Simulation summary

ErPt2Si2 (I4/mmm, no. 139) | r2SCAN meta-GGA (remark: elastically unstable) | elastic constant C11: 219 GPa | elastic constant C12: 84.2 GPa | elastic constant C13: 155 GPa | elastic constant C33: 271 GPa | elastic constant C44: 69.9 GPa | elastic constant C66: -19.5 GPa
Th4P3N2 (C2/m) | r2SCAN meta-GGA | ε′(633 nm): 11 | imaginary part of the dielectric constant at a wavelength of 633 nm: 6.0